First-principles data

CuIn5S8 [F-43m] / r²SCAN / unit-cell volume (56 atoms) 1235 Å³ / volume per atom 22.06 Å³
Sb2TeS2 [C2/m] / rev-vdW-DF2 / cell volume V 556.4 Å³ / number of formula units Z 4 / volume per atom 27.82 Å³
monoclinic Sc2Se3 (scandium(III) selenide) [P21/m] / HSE06 / unit-cell volume 247.8 Å³ / number of atoms in the cell 10
hexagonal Ga2Pt3Sr [P6/mmm] / rev-vdW-DF2 / volume of the conventional unit cell (Z = 1) 112.1 Å³
tetragonal TiZrSr2O6 [P4mm] / PBEsol / unit-cell volume (10 atoms) 130.7 Å³
hexagonal MgNaB4 [P6/mmm] / r²SCAN / unit cell volume 62.82 Å³ / number of formula units Z 1
orthorhombic Cu2BeSiS4 [Aem2] / PET-OMAD-S (machine-learned potential) / volume of the conventional unit cell (32 atoms) 520.7 Å³
Al3InGa4As8 [P3m1] / PBE / unit-cell volume (16 atoms) 388.7 Å³
monoclinic AlB5N5P [Cm] / GFN1-xTB (tight binding) / unit cell volume (24 atoms) 294.3 Å³
cubic CdPdSb [F-43m] / r²SCAN / cell volume V (Z = 4) 262.9 Å³
Pt7Ag4 [C2/m] / PBEsol / conventional cell volume 340.0 Å³ / number of atoms in the cell 22
monoclinic AgBSe2 [P21] / r²SCAN / cell volume (8 atoms) 181.1 Å³
Ba3ThSe7 [Imm2] / rVV10 / cell volume (Z = 2) 715.4 Å³ / volume per atom 32.52 Å³
orthorhombic Pd2InAu [Pmm2] / LDA / volume of the unit cell (4 atoms) 64.18 Å³
rutile germanium dioxide [P42/mnm] / PET-MAD-S 1.6 (machine-learned potential) / unit cell volume 55.87 Å³ / number of formula units Z 2 / volume per atom 9.311 Å³
orthorhombic Ga3Ir [Cmcm] / r²SCAN / cell volume V (16 atoms) 257.0 Å³ / volume per atom 16.06 Å³
hexagonal AgSrAs [P63/mmc] / r²SCAN / unit cell volume (6 atoms) 149.4 Å³
rhombohedral Ni2YGe [R-3m] / TPSS / unit cell volume (hexagonal axes) 196.5 Å³ / number of formula units Z 3 / volume per atom 16.37 Å³
hexagonal NbTa2N3 [P-62m] / PBEsol / unit-cell volume 67.29 Å³ / number of atoms in the cell 6
VPt2Al3 [Pmma] / r²SCAN / unit cell volume (Z = 2) 177.6 Å³
orthorhombic Ti2NaO4 [Pnma] / r²SCAN / cell volume (Z = 4) 292.0 Å³
rhombohedral Ta2Lu3N5 [R-3m] / r²SCAN / unit cell volume (hexagonal axes, Z = 3) 355.2 Å³ / volume per atom 11.84 Å³
orthorhombic NbTiLa2N5 [Cmc21] / r²SCAN / conventional cell volume (36 atoms) 502.2 Å³ / volume per atom 13.95 Å³
L12 Cu3Pt / EAM (force field) / volume of the unit cell (4 atoms) 47.19 Å³